Ga1 La3 Te2 (space group No. 70) by r2SCAN+rVV10 -> volume per atom 33.2 Å3/atom
Sr2Mg16Zn (space group R3m) by r2SCAN meta-GGA -> compression modulus 35 GPa
In6 Mg5 (space group No. 2) by r2SCAN meta-GGA -> DOS at the Fermi level 0.38 per eV per atom
Ba$_{2}$In$_{2}$O$_{5}$(100)/BaSnO$_{3}$(100) heterojunction by r2SCAN+rVV10 with HSE06 band edges -> ΔE$_{v}$ (Ba$_{2}$In$_{2}$O$_{5}$ relative to BaSnO$_{3}$) 2.19 eV, ΔE$_{c}$ (Ba$_{2}$In$_{2}$O$_{5}$ relative to BaSnO$_{3}$) 1.78 eV
CoIr2Te6 (space group C2/m) by r2SCAN meta-GGA (remark: the magnetic order is undecided) -> site magnetic moment (max.) 0.90 Bohr magnetons, saturation magnetic polarisation J$_{s}$ 0.03 T, absolute DOS spin polarization at E$_{F}$ 13 %, energy advantage of parallel spin alignment over the best alternative arrangement 1 meV per magnetic atom
Ag1 Al1 Se2 (space group No. 84) by r2SCAN + spin-orbit coupling -> spin splitting ΔE$_{VB}$ 0.00 meV, VB spin-splitting coefficient α 0.00 eV Å, spin-orbit-induced spin splitting in the conduction band 0.00 meV, linear spin-splitting coefficient of the conduction band 0.00 eV Å
Cu2ZnGeTe2S2 (space group P1) by r2SCAN meta-GGA -> formation energy from the elements -0.37 eV atom⁻¹
Cu2 Ge2 Y1 (space group No. 139) by r2SCAN meta-GGA -> sum of the 0 K compliance matrix elements S$_{11}$ and S$_{12}$ 5.49 1/TPa, elastic compliance S$_{13}$ at 0 K -2.26 1/TPa, elastic compliance S$_{33}$ at 0 K 7.28 1/TPa
As1 Pr1 (space group No. 123) by r2SCAN+rVV10 -> formation energy from the elements -1.29 eV atom⁻¹ [lab value: As1 Pr1 (NaCl structure, Fm-3m): formation enthalpy -73.4 kcal/mol]
Ca3Pt3Al (space group Cmcm) by r2SCAN meta-GGA -> electric field gradient V$_{zz}$ at Al 4.86 ×10²¹ V/m², quadrupole asymmetry parameter for aluminum 0.34, magnitude of C$_{Q}$(Al) 17.2 MHz, highest ν$_{NQR}$(Al) 5.06 MHz
K2PmSmS4 (space group P2/m) by r2SCAN+rVV10 (remark: 4f levels left out) -> energy above the convex hull 0.0 meV per atom, crystal density 3.88 g/cm3
Na2 Ni1 Rh2 S6 (space group No. 12) by HSE06 hybrid DFT -> calculated band gap 1.39 eV